Simulation summary

| compound | symmetry | functional | remark | magnetic moment per formula unit [μB] |
|---|---|---|---|---|
| V4SiSe8 | No. 216 | DFT (PBEsol) | other calculations of this phase find no net moment | 3.99 |
| ZnMg3Te4 | No. 215 | DFT (r2SCAN) | - | 0.00 |
| IrBaSbO6 | No. 149 | PBEsol+SOC | other calculations of this phase find no net moment | 1.49 |
| Zr2MgCaN4 | No. 160 | DFT (r2SCAN) | - | 0.00 |
| CoNi | Pnma | DFT (PBE) | - | 2.4 |
| verbeekite (palladium diselenide) | - | DFT (r2SCAN) | - | 0.00 |
| AgKBr3 | No. 62 | r2SCAN+rVV10 | - | 0.00 |
| MnCu2Ba2O2Se2 | No. 139 | PBEsol+SOC | other calculations of this phase find no net moment | 4.65 |